DFT results

Q: What does PBEsol give for Al2B4P5N (C222)?
A: The cell volume is 308.9 Å³, the number of atoms in the cell is 24 and the volume per atom is 12.87 Å³.

Q: What does HSE06 give for La2ScInO6 (P21/c)?
A: The unit cell volume (20 atoms) is 272.5 Å³.

Task: estimate the rev-vdW-DF2 result for BaSn2 (P-3m1).
Answer: unit cell volume 106.0 Å³, number of formula units Z 1 and volume per atom 35.34 Å³

Q: What does r²SCAN+U+rVV10 give for KFe2O4 (P-1)?
A: The unit cell volume (14 atoms) is 190.1 Å³.

Task: estimate the r²SCAN+SOC result for TiMo2RuN2 (Imm2).
Answer: unit cell volume (12 atoms) 140.8 Å³ and volume per atom 11.73 Å³

Q: What does r²SCAN give for V2Mo (Fmmm)?
A: The volume of the conventional unit cell (Z = 4) is 168.2 Å³ and the volume per atom is 14.02 Å³.

Q: What does PBE give for Ge6SSe5 (C2/m)?
A: The volume of the conventional unit cell is 534.5 Å³ and the number of atoms in the cell is 24.

Q: What does r²SCAN+U give for Sr3Pb3Fe2O12 (R3)?
A: The volume of the unit cell (hexagonal axes) is 811.8 Å³ and the number of formula units Z is 3.